{"formula": "HfGeSe3", "sg": "Pnma", "case": "(001) surface", "xc": "r²SCAN+rVV10", "surface energy per unit area [J m⁻²]": 0.17}
{"formula": "(100) RbKMgH4 surface", "sg": "I4mm, No. 107", "case": "4.1 Å thick layer", "xc": "DFT-r2SCAN", "surface energy per unit area [J m⁻²]": 0.33}
{"formula": "(001) Li4Sr4Sb3As surface", "sg": "Pmn21, No. 31", "xc": "r²SCAN+rVV10", "surface energy per unit area [J m⁻²]": 0.84}
{"formula": "MgZr3N", "sg": "Pm-3m", "case": "(111) surface", "xc": "r²SCAN+rVV10", "surface energy per unit area [J m⁻²]": 2.10}
{"formula": "(010) Ti3SbN surface", "sg": "Imma, No. 74", "xc": "DFT-r2SCAN", "surface energy per unit area [J m⁻²]": 1.61}
{"formula": "(10-17) Sc2Mn3Ni surface", "sg": "R-3m, No. 166", "xc": "DFT-r2SCAN", "surface energy per unit area [J m⁻²]": 1.81}
{"formula": "(210) rock-salt SnAs surface", "sg": "Fm-3m, No. 225", "xc": "DFT-r2SCAN", "surface energy per unit area [J m⁻²]": 0.51}
{"formula": "GdBi15O16(SO3)8", "sg": "P1", "case": "(01-1) surface", "xc": "DFT-r2SCAN", "surface energy per unit area [J m⁻²]": 0.44}
{"formula": "(110) Ta3Ru2Al surface", "sg": "P4/mmm, No. 123", "case": "8.4 Å thick layer", "xc": "DFT-PBEsol", "surface energy per unit area [J m⁻²]": 2.33}
{"formula": "Rh4Ni", "sg": "R-3m", "case": "(10-11) surface, 9.2 Å film", "xc": "WC", "remark": "doubtful: it includes the strain energy of another functional's geometry", "surface energy per unit area [J m⁻²]": 2.88}
{"formula": "(110) Ag2HgGeTe4 surface", "sg": "I-4, No. 82", "xc": "r²SCAN+rVV10", "surface energy per unit area [J m⁻²]": 0.43}
{"formula": "Sc4ZnAl3", "sg": "R-3m", "case": "(0001) surface", "xc": "DFT-r2SCAN", "surface energy per unit area [J m⁻²]": 1.55}
{"formula": "(201) Ti2NbC surface", "sg": "C2/m, No. 12", "xc": "DFT-r2SCAN", "remark": "perhaps lowered by a distortion", "surface energy per unit area [J m⁻²]": 2.04}
{"formula": "Ni8AlGe3", "sg": "Pm", "case": "(210) surface, no spin", "xc": "DFT-r2SCAN", "surface energy per unit area [J m⁻²]": 1.66}
{"formula": "Sc2CoIn8", "sg": "P4/mmm", "case": "(001) surface, no spin", "xc": "DFT-r2SCAN", "surface energy per unit area [J m⁻²]": 0.79}
{"formula": "Sn2Sb", "sg": "I41/amd", "case": "(001) surface", "xc": "r²SCAN+rVV10", "surface energy per unit area [J m⁻²]": 0.60}
{"formula": "LiBeSb", "sg": "P63mc", "case": "(10-10) surface, ending in half a plane of Li over BeSb", "xc": "DFT-r2SCAN", "surface energy per unit area [J m⁻²]": 0.67}
{"formula": "(100) Ti9Pt7N2 surface", "sg": "Pm-3m, No. 221", "xc": "DFT-r2SCAN", "surface energy per unit area [J m⁻²]": 1.96}
{"formula": "(110) ordered Ta0.8Nb0.2Mo surface", "sg": "P4/mmm, No. 123", "case": "9.0 Å thick layer", "xc": "MACE-MPA-0 (machine-learned potential)", "surface energy per unit area [J m⁻²]": 2.71}
{"formula": "(10-11) Sr3Se2S surface", "sg": "P-3m1, No. 164", "case": "terminated by a half-occupied layer of S over Sr", "xc": "r²SCAN+rVV10", "surface energy per unit area [J m⁻²]": 0.81}
{"formula": "(130) SrMg5Ge2 surface", "sg": "Immm, No. 71", "xc": "DFT (LDA)", "surface energy per unit area [J m⁻²]": 0.81}
{"formula": "(001) PbTiO3 surface", "sg": "P21/m, No. 11", "case": "terminated by O over O and Pb", "xc": "DFT-r2SCAN", "surface energy per unit area [J m⁻²]": 0.65}
{"formula": "(211) YCrB4 surface", "sg": "Pbam, No. 55", "case": "terminated by YCrB4 over YCrB4", "xc": "DFT-r2SCAN", "surface energy per unit area [J m⁻²]": 2.55}
{"formula": "(10-12) CrTiNbO6 surface", "sg": "P3, No. 143", "xc": "DFT-r2SCAN", "surface energy per unit area [J m⁻²]": 1.28}
{"formula": "(011) CuPSe surface", "sg": "Pnma, No. 62", "case": "terminated by CuP over Se", "xc": "DFT-r2SCAN", "surface energy per unit area [J m⁻²]": 0.35}
{"formula": "(011) Ba2La2Co4O11 surface", "sg": "Pmmm, No. 47", "case": "terminated by a half-occupied layer of O over O", "xc": "DFT-r2SCAN", "surface energy per unit area [J m⁻²]": 0.87}
{"formula": "Zn4Te3Se", "sg": "P-43m", "case": "(100) surface", "xc": "DFT-r2SCAN", "surface energy per unit area [J m⁻²]": 0.45}
{"formula": "(10-14) Ba6Ga5O surface", "sg": "R-3c, No. 167", "case": "terminated by Ba over Ba and 2 Ga", "xc": "DFT-r2SCAN", "surface energy per unit area [J m⁻²]": 0.55}
{"formula": "(100) Th5Pd2 surface", "sg": "C2/c, No. 15", "xc": "DFT-r2SCAN", "surface energy per unit area [J m⁻²]": 1.25}
{"formula": "(001) SrLa2SnO6 surface", "sg": "P21/c, No. 14", "case": "6.0 Å thick layer", "xc": "DFT-r2SCAN", "surface energy per unit area [J m⁻²]": 0.81}
{"formula": "(40-1) LaTi6O12 surface", "sg": "C2/m, No. 12", "xc": "DFT-r2SCAN", "surface energy per unit area [J m⁻²]": 0.87}
{"formula": "(22-1) InGa2AlO6 surface", "sg": "C2/c, No. 15", "xc": "DFT-r2SCAN", "surface energy per unit area [J m⁻²]": 1.20}